Simulation summary

Formula  Space group  Theory  Result
Cu₅Zn₂Ge  I4/mmm  DFT-r2SCAN  real part of the dielectric function at 633 nm -14; imaginary part of the dielectric constant at a wavelength of 633 nm 14
ScAg2AsS4  P2/m  PBE0  photon energy at which the absorption coefficient reaches 10 μm⁻¹ 2.732 eV; reflectance (589 nm) 34.21 %; n(589 nm) 3.818; extinction coefficient k at 589 nm 0.002; n(193 nm) 1.746; extinction coefficient k at 193 nm 2.486
Ba(AsF₆)(BF₄)  Pnma  DFT-r2SCAN  unsigned quadrupole coupling constant (QCC) of B 0.036 MHz; position of the highest-frequency peak in the boron NQR spectrum 0.020 MHz; principal EFG component Vzz at the As site -2.97 ×10²¹ V/m²; EFG asymmetry (As) 0.03; unsigned quadrupole coupling constant (QCC) of As 22.3 MHz; position of the highest-frequency peak in the arsenic NQR spectrum 11.2 MHz
Fr₂PdPo₂  Immm  r2SCAN+rVV10 shifted to the HSE06 gap  theoretical offset of the absorption onset above the band gap 0.81 eV; direct absorption onset at α = 10 μm⁻¹ 1.78 eV; maximum theoretical PV efficiency for a 0.5-micrometer-thick absorber (direct absorption only) 11.7 %